First-principles data

Within GGA-PBEsol, calcite calcium carbonate is found to have a minimum optical phonon frequency ω<sub>min</sub> at the Γ point (imaginary modes negative) of 100.2 cm-1, a κ<sub>l</sub>,avg (300 K) of 3.022 W/(m K), a basal-plane (⊥ c) lattice thermal conductivity at T = 300 K of 3.058 W/(m K), a lattice contribution to the c-axis thermal conductivity at 300 K of 2.951 W/(m K) and an average lattice thermal conductivity of the isotopically pure crystal at 300 K of 3.031 W/(m K). In experiments on CaCO3 (R-3c), the thermal conductivity is 3.59 W/(m K) (calcite), the thermal conductivity is 4.646 W/(m K) (calcite, in the basal plane) and the thermal conductivity is 0.055 W/(cm K) (single crystal, along c, at 273 or 293 K). tetragonal Sc<sub>2</sub>MgAs<sub>2</sub> [P4/mbm] was studied in r²SCAN, where its crystallographic density D<sub>x</sub> equals 4.52 g cm⁻³, its cohesive energy equals 4.24 eV/atom and its N(E<sub>F</sub>) equals 0.138 per eV per atom.